Ca(IO3)(OH) (P1) | r2SCAN | net moment: 0.00 μB/formula unit
monoclinic Li2SnSiS4 (Cm, monoclinic) | PBEsol | total magnetic moment per formula unit: 0.00 μB
trigonal RaFeTeO6 (P312, trigonal) | r2SCAN+U | net moment per formula unit: 4.00 μB
MnNi6Ga (P-6m2) | r2SCAN+rVV10 (remark: another spin order may be lower) | magnetic moment per formula unit: 6.76 μB
monoclinic Mn3As2 (C2/m, monoclinic) | r2SCAN (remark: the magnetic order is undecided) | net moment per formula unit: 0.00 μB
monoclinic Tb3PdGe3 (C2/m, monoclinic) | r2SCAN (remark: 4f moments left out) | magnetic moment per formula unit: 0.00 μB
tetragonal KLi(N3)2 (I4/mcm, tetragonal) | PBEsol | net magnetic moment per formula unit: 0.00 μB
Pd3PbH (Pm-3m) | r2SCAN | net magnetic moment: 0.00 μB/formula unit
rhombohedral Co5Pd2Ni (R3m, rhombohedral) | WC (remark: another spin order may be lower) | magnetic moment: 9.76 μB/formula unit
V2SSe3 (P3m1) | PBE (remark: another spin order may be lower) | net magnetic moment per formula unit: 1.60 μB
trigonal RuAg3Co2 (P3m1, trigonal) | LDA (remark: another spin order may be lower) | net moment: 3.35 μB per formula unit
Fe7As (Im-3m) | r2SCAN | total magnetic moment: 18.69 μB/formula unit
trigonal BiAlOsO6 (P312, trigonal) | r2SCAN | magnetic moment: 0.00 μB/formula unit
U4Be2C3 (R-3m) | r2SCAN (remark: the magnetic order is undecided) | magnetic moment per formula unit: 1.52 μB
monoclinic V4O4(OH) (Cm, monoclinic) | r2SCAN+U | total magnetic moment: 0.27 μB per formula unit
Li2TlMgSbSe4 (R3m) | r2SCAN+rVV10 | magnetic moment per formula unit: 0.00 μB
tetragonal AgFeSb (P4/nmm, tetragonal) | r2SCAN (remark: another spin order may be lower) | magnetic moment: 2.69 μB/formula unit
reidite (ZrSiO4) (I41/a) | PBE0 | magnetic moment: 0.00 μB/formula unit
monoclinic Bi5In2O12 (C2/m, monoclinic) | r2SCAN | net moment: 0.96 μB/formula unit
rhombohedral TlLaTe2 (R-3m, rhombohedral) | r2SCAN | magnetic moment: 0.00 μB per formula unit
trigonal CoNi (P-3m1, trigonal) | LDA | total magnetic moment: 2.32 μB/formula unit
tetragonal ScMn2Si2 (I4/mmm, tetragonal) | TM (remark: other calculations of this phase find no net moment) | magnetic moment: 3.63 μB/formula unit
trigonal Ag2Cr3SeS5Te (P3, trigonal) | rev-vdW-DF2 (remark: another spin order may be lower) | net moment: 2.01 μB per formula unit
monoclinic Ho3O4Cl (C2/m, monoclinic) | r2SCAN+D4 (remark: 4f moments left out) | magnetic moment per formula unit: 0.00 μB
orthorhombic Rb2Pd3Se4 (Fmmm, orthorhombic) | r2SCAN | net moment: 0.00 μB/formula unit
B2 CaHg | PBE | net magnetic moment: 0.00 μB per formula unit
YMn6Ge6 (P6/mmm) | PBEsol+SOC (remark: other calculations of this phase find no net moment) | magnetic moment: 11.63 μB per formula unit
monoclinic Fe3Pt6MnNi2 (C2/m, monoclinic) | r2SCAN+rVV10 (remark: not the ground state) | net magnetic moment per formula unit: 18.66 μB
cubic LiVFeGe (F-43m, cubic) | PBE | net moment: 0.00 μB per formula unit
hexagonal LaNi3Pd2 (P6/mmm, hexagonal) | r2SCAN | total magnetic moment: 1.67 μB/formula unit
hexagonal Hf3Zr2IrSb3 (P63/mcm, hexagonal) | PBE | magnetic moment: 0.00 μB/formula unit
monoclinic HgSbO3 (C2/m, monoclinic) | HSE06 | total spin moment: 0.00 μB per formula unit